First-principles data

According to r²SCAN+U, zinc vanadium oxide (ZnVO3) (C2/c, #15) has a density of 5.06 g/cc.

At the r²SCAN+rVV10 level, a-Ge2As5Te3 (remark: a learned potential made the glass; this method failed its lab check; its conductivities tend to be low) shows a κ_AF at 100 K of 0.141 W m-1 K-1, a κ_AF at 150 K of 0.149 W m-1 K-1, a κ_AF at 200 K of 0.153 W m-1 K-1, a κ_AF at 250 K of 0.155 W m-1 K-1, a κ_AF at 400 K of 0.156 W m-1 K-1 and a κ_AF at 500 K of 0.157 W m-1 K-1.

At the r2SCAN meta-GGA level, intermetallic RuRhIn2 (P4/mmm, #123) shows an average QTAIM charge of Ru of -0.60 e, an average QTAIM charge of Rh of -0.69 e and an average QTAIM charge of In of 0.64 e.

According to r²SCAN+rVV10, cesium dysprosium zirconium sulfide (Cs3Dy3ZrS8) (R-3m, #166) has an atomic volume of 29.4 Å^3/atom.